Q: What does G0W0 with spin-orbit coupling give for NaZn2GaSe4 (space group I-42m)?
A: The calculated band gap is 2.71 eV.